Calculated properties

Compound  Symmetry  Case  Method  Remark  Solution energy E_sol at solute saturation [eV]  ΔV on adding the solute [Å³ per solute atom]
CaMg2Au  #63  single copper impurity atom  DFT-r2SCAN  it replaces Au  0.14  -5.1
ZrSiSe  P4/nmm  dilute As solute  DFT-r2SCAN  it replaces Se  0.17  -0.8